Computed values

PET-OMat-S (machine-learned potential) gives PdNiRh4Hf2 in Cmmm a volume of the conventional unit cell of 241.1 Å³ and a number of formula units Z of 2.
r2SCAN gives Ru3Ni in P63/mmc a cell volume (8 atoms) of 102.3 Å³.
r2SCAN predicts that Nb6InTe3Se5 in P-6 has a unit cell volume (Z = 1) of 328.5 Å³.
PBEsol predicts that Mo3W2Nb4 in P-3m1 has a unit cell volume (9 atoms) of 146.6 Å³ and a volume per atom of 16.29 Å³.
PBEsol gives Hf2IrPdSi2 in P21/m a unit-cell volume of 187.5 Å³, a number of atoms in the cell of 12 and a volume per atom of 15.62 Å³.
PBE predicts that tetragonal LaC2 in I4/mmm has a unit cell volume (Z = 2) of 102.4 Å³ and a volume per atom of 17.07 Å³.
r2SCAN predicts that ZrMn4P2 in P42/mnm has a conventional cell volume (Z = 2) of 184.7 Å³.
PBE predicts that AgCoTe4 in P21/c has a unit cell volume (12 atoms) of 300.3 Å³.
PBE predicts that brucite MgO2H2 has a cell volume of 42.60 Å³ and a number of atoms in the cell of 5.
MACE-MPA-0 (machine-learned potential) gives SnPt3 in Pmmn a cell volume of 134.6 Å³ and a number of formula units Z of 2.
r²SCAN+rVV10 predicts that PtPdSeBr2 in Cm has a unit cell volume of 241.9 Å³, a number of formula units Z of 2 and a volume per atom of 24.19 Å³.
r²SCAN+rVV10 predicts that Th5Yb2Na2 in P-3m1 has a unit cell volume of 295.1 Å³ and a number of atoms in the cell of 9.